Calculated properties

At the HSE level, Sr2SnSe3F2 (Pnma) shows a calculated direct band gap of 2.47 eV, a calculated E_g (with SOC) of 2.34 eV and a calculated direct gap E_g,dir with spin-orbit coupling included of 2.34 eV. As measured, Sr2SnSe3F2 (orthorhombic) has a band gap of 2.24 eV.
According to r²SCAN+U, Sr2Cu(PO4)2 (C2/m) has a formation energy from the elements of -2.78 eV per atom.
According to GGA-PBEsol, the (110) surface plane of Ti4CoZn3 (P4/mmm) (4.3 Å slab) has an E_vac − E_F of 4.38 eV.
According to r²SCAN+rVV10, the AgScSe2(10-10)/bismuth oxytelluride (101) interface has an interfacial work of separation of 0.76 J m-2 and a minimum distance across the interface d_min of 1.98 Å.